| crystal | symmetry | system | method | remark | result |
|---|---|---|---|---|---|
| CaBiO3 | R3 | electrons | HSE06 with spin–orbit coupling | The electrons are so heavy that they may hop rather than move in bands, which the calculation assumes | maximum S²σ/τ at 300 K 15 ×10¹⁰ W/(m K² s); maximum S²σ/τ at 600 K 15 ×10¹⁰ W/(m K² s); maximum S²σ/τ at 900 K 13 ×10¹⁰ W/(m K² s) |
| Sr2Bi2O2S3 | C2/m, No. 12 | holes | r²SCAN with spin–orbit coupling | - | maximum S²σ/τ at 300 K 8.4 ×10¹⁰ W/(m K² s); maximum S²σ/τ at 600 K 26 ×10¹⁰ W/(m K² s); maximum S²σ/τ at 900 K 43 ×10¹⁰ W/(m K² s) |
| Al5P3S3 | Pmm2, No. 25 | electrons | r²SCAN with spin–orbit coupling | - | maximum S²σ/τ at 300 K 7.3 ×10¹⁰ W/(m K² s); maximum S²σ/τ at 600 K 22 ×10¹⁰ W/(m K² s); maximum S²σ/τ at 900 K 38 ×10¹⁰ W/(m K² s) |
| Th2Re2Si2C | C2/m, No. 12 | electrons | HSE06 with spin–orbit coupling | - | maximum S²σ/τ at 300 K 3.5 ×10¹⁰ W/(m K² s); maximum S²σ/τ at 600 K 11 ×10¹⁰ W/(m K² s); maximum S²σ/τ at 900 K 16 ×10¹⁰ W/(m K² s) |
| LiSi (lithium monosilicide) | I4_1/a, No. 88 | holes | HSE06 with spin–orbit coupling | - | maximum S²σ/τ at 300 K 10 ×10¹⁰ W/(m K² s); maximum S²σ/τ at 600 K 29 ×10¹⁰ W/(m K² s); maximum S²σ/τ at 900 K 55 ×10¹⁰ W/(m K² s) |
| Ba2La2O5 | Pnma, No. 62 | holes | HSE06 with spin–orbit coupling | - | maximum S²σ/τ at 300 K 27 ×10¹⁰ W/(m K² s); maximum S²σ/τ at 600 K 44 ×10¹⁰ W/(m K² s); maximum S²σ/τ at 900 K 51 ×10¹⁰ W/(m K² s) |
| Ag2SnGeS4 | Pmn2_1, No. 31 | holes | r²SCAN with spin–orbit coupling | - | maximum S²σ/τ at 300 K 24 ×10¹⁰ W/(m K² s); maximum S²σ/τ at 600 K 44 ×10¹⁰ W/(m K² s); maximum S²σ/τ at 900 K 54 ×10¹⁰ W/(m K² s) |
| Cu2ZrTe2Se | C2/m | holes | HSE06 with spin–orbit coupling | - | maximum PF/τ at 900 K with a Seebeck coefficient of at least 100 μV/K in magnitude 17 ×10¹⁰ W/(m K² s) |
| Sr2SiSe2S2 | P2_1/m, No. 11 | holes | r²SCAN with spin–orbit coupling | - | maximum S²σ/τ at 300 K 21 ×10¹⁰ W/(m K² s); maximum S²σ/τ at 600 K 39 ×10¹⁰ W/(m K² s); maximum S²σ/τ at 900 K 53 ×10¹⁰ W/(m K² s) |
| SrPdF4 | I4/mcm, No. 140 | electrons | HSE06 with spin–orbit coupling | - | maximum S²σ/τ at 300 K 13 ×10¹⁰ W/(m K² s); maximum S²σ/τ at 600 K 25 ×10¹⁰ W/(m K² s); maximum S²σ/τ at 900 K 28 ×10¹⁰ W/(m K² s) |
| AgGeF5 | C2/c | electrons | r²SCAN with spin–orbit coupling | - | maximum S²σ/τ at 300 K 3.1 ×10¹⁰ W/(m K² s); maximum S²σ/τ at 600 K 8.7 ×10¹⁰ W/(m K² s); maximum S²σ/τ at 900 K 16 ×10¹⁰ W/(m K² s) |
| C4H14CaN2O7 | P-1 | electrons | HSE06 with spin–orbit coupling | - | maximum S²σ/τ at 300 K 6.4 ×10¹⁰ W/(m K² s); maximum S²σ/τ at 600 K 9.3 ×10¹⁰ W/(m K² s); maximum S²σ/τ at 900 K 11 ×10¹⁰ W/(m K² s) |
| Bi3InSe6 | R3m | electrons | r²SCAN with spin–orbit coupling | The undoped crystal's own electrons and holes change the coefficient by 10 μV/K or more up to 10¹⁹ per cm³ at 600 K and up to 10¹⁹ at 900 K, and the second set's often at heavier doping and lower temperature too. Those values hang on the gap, and on giving electrons and holes the same relaxation time. r2SCAN usually makes a gap too narrow. HSE06 gives these bands a gap of 0.29 eV | maximum PF/τ at 600 K with a Seebeck coefficient of at least 100 μV/K in magnitude 4.4 ×10¹⁰ W/(m K² s); maximum PF/τ at 900 K with a Seebeck coefficient of at least 100 μV/K in magnitude 7.3 ×10¹⁰ W/(m K² s) |
| Zn2Sn2SbP3 | C2, No. 5 | holes | r²SCAN with spin–orbit coupling | The undoped crystal's own electrons and holes change the coefficient by 10 μV/K or more up to 10¹⁸ per cm³ at 900 K, and the second set's often at heavier doping and lower temperature too. Those values hang on the gap, and on giving electrons and holes the same relaxation time. r2SCAN usually makes a gap too narrow. HSE06 gives these bands a gap of 1.00 eV | maximum PF/τ at 300 K with a Seebeck coefficient of at least 100 μV/K in magnitude 6.0 ×10¹⁰ W/(m K² s); maximum PF/τ at 600 K with a Seebeck coefficient of at least 100 μV/K in magnitude 30 ×10¹⁰ W/(m K² s) |
| Ag2Al2TeS3 | C2, No. 5 | holes | r²SCAN with spin–orbit coupling | - | maximum S²σ/τ at 300 K 19 ×10¹⁰ W/(m K² s); maximum S²σ/τ at 600 K 24 ×10¹⁰ W/(m K² s); maximum S²σ/τ at 900 K 24 ×10¹⁰ W/(m K² s) |
| YbCd2Sb2 | P-3m1, No. 164 | electrons | r²SCAN with spin–orbit coupling | The undoped crystal's own electrons and holes change the coefficient by 10 μV/K or more up to 10²⁰ per cm³ at 300 K, up to 10²⁰ at 600 K and up to 10²¹ at 900 K, and the second set's often at heavier doping and lower temperature too. Those values hang on the overlap, and on giving electrons and holes the same relaxation time. r2SCAN can close a real gap | maximum S²σ/τ at 300 K 11 ×10¹⁰ W/(m K² s); maximum S²σ/τ at 600 K 38 ×10¹⁰ W/(m K² s); maximum S²σ/τ at 900 K 65 ×10¹⁰ W/(m K² s) |
| half-Heusler TaCoSn | - | electrons | r²SCAN with spin–orbit coupling | The undoped crystal's own electrons and holes change the coefficient by 10 μV/K or more up to 10¹⁸ per cm³ at 900 K, and the second set's often at heavier doping and lower temperature too. Those values hang on the gap, and on giving electrons and holes the same relaxation time. HSE06 gives these bands a gap of 1.44 eV | maximum S²σ/τ at 300 K 14 ×10¹⁰ W/(m K² s); maximum S²σ/τ at 600 K 40 ×10¹⁰ W/(m K² s); maximum S²σ/τ at 900 K 70 ×10¹⁰ W/(m K² s) |
| ZnGa2O4 (zinc gallate) | Imma, No. 74 | electrons | HSE06 with spin–orbit coupling | - | maximum S²σ/τ at 300 K 2.1 ×10¹⁰ W/(m K² s); maximum S²σ/τ at 600 K 5.9 ×10¹⁰ W/(m K² s); maximum S²σ/τ at 900 K 11 ×10¹⁰ W/(m K² s) |
| AgRh(SO4)2 | C2/m, No. 12 | electrons | HSE06 with spin–orbit coupling | - | maximum S²σ/τ at 300 K 25 ×10¹⁰ W/(m K² s); maximum S²σ/τ at 600 K 41 ×10¹⁰ W/(m K² s); maximum S²σ/τ at 900 K 47 ×10¹⁰ W/(m K² s) |
| MgHgCd2S4 | I-42m, No. 121 | holes | HSE06 with spin–orbit coupling | - | maximum S²σ/τ at 300 K 17 ×10¹⁰ W/(m K² s); maximum S²σ/τ at 600 K 46 ×10¹⁰ W/(m K² s); maximum S²σ/τ at 900 K 74 ×10¹⁰ W/(m K² s) |
| La3Cu3Sb4 | I-43d | holes | r²SCAN with spin–orbit coupling | The undoped crystal's own electrons and holes change the coefficient by 10 μV/K or more up to 10¹⁹ per cm³ at 600 K and up to 10²⁰ at 900 K, and the second set's often at heavier doping and lower temperature too. Those values, of which some even have their sign reversed, hang on the gap, and on giving electrons and holes the same relaxation time. r2SCAN usually makes a gap too narrow. HSE06 gives these bands a gap of 0.40 eV | maximum S²σ/τ at 300 K 8.8 ×10¹⁰ W/(m K² s); maximum S²σ/τ at 600 K 21 ×10¹⁰ W/(m K² s); maximum S²σ/τ at 900 K 33 ×10¹⁰ W/(m K² s) |
| BiGaO3 | R3c, No. 161 | electrons | r²SCAN with spin–orbit coupling | - | maximum S²σ/τ at 300 K 10 ×10¹⁰ W/(m K² s); maximum S²σ/τ at 600 K 26 ×10¹⁰ W/(m K² s); maximum S²σ/τ at 900 K 40 ×10¹⁰ W/(m K² s) |
| Pb4TiO6 | Cc, No. 9 | holes | r²SCAN with spin–orbit coupling | - | maximum S²σ/τ at 300 K 11 ×10¹⁰ W/(m K² s) |
| MgZn3S4 | I-42m, No. 121 | holes | HSE06 with spin–orbit coupling | - | maximum S²σ/τ at 300 K 17 ×10¹⁰ W/(m K² s); maximum S²σ/τ at 600 K 52 ×10¹⁰ W/(m K² s); maximum S²σ/τ at 900 K 87 ×10¹⁰ W/(m K² s) |
| SrCa2Te3 | Immm, No. 71 | electrons | HSE06 with spin–orbit coupling | - | maximum S²σ/τ at 300 K 10 ×10¹⁰ W/(m K² s); maximum S²σ/τ at 600 K 27 ×10¹⁰ W/(m K² s); maximum S²σ/τ at 900 K 47 ×10¹⁰ W/(m K² s) |
| MgZnS2 | Pmc2_1, No. 26 | holes | HSE06 with spin–orbit coupling | - | maximum S²σ/τ at 300 K 14 ×10¹⁰ W/(m K² s); maximum S²σ/τ at 600 K 37 ×10¹⁰ W/(m K² s); maximum S²σ/τ at 900 K 57 ×10¹⁰ W/(m K² s) |